body-centered tetragonal In / revPBE+D3 (remark: in the listed cell's axes, as a mean over any domains of the calculated Fm-3m structure; from a calculation that gave no moduli) / c11: 52.5 GPa / c12: 32.9 GPa / c13: 43.5 GPa / c33: 41.9 GPa / c44: 9.8 GPa / c66: -0.8 GPa; vs observed: C11 45.1 GPa (tetragonal, In type), C12 40.06 GPa (bct, single crystal, 300 K), C13 40.5 GPa (single crystal, 293 K), C33 45.15 GPa (tetragonal, single crystal, 300 K, adiabatic), C44 6.51 GPa (tetragonal, single crystal), C66 12.07 GPa (single crystal, 300 K)
In2Ga5PAs6 (Cm), Si substituting for As (site 1 of 6), 1 in 18 / DFT-LDA (remark: doubtful: it includes the strain energy of another functional's geometry) / substitutional energy: 1.2 eV
Nb4SnC2 (Cmcm, orthorhombic) / anisotropic Eliashberg theory in r2SCAN / r2SCAN superconducting critical temperature from the anisotropic Eliashberg equations: 7.1 K
AgCuF4 (C2/c, monoclinic) / r2SCAN meta-GGA / hole effective mass at 6° from the c* axis: 4.1 m_0 / effective hole mass along a direction 6° from the a axis: 9.0 m_0 / b-axis hole effective mass: 10 m_0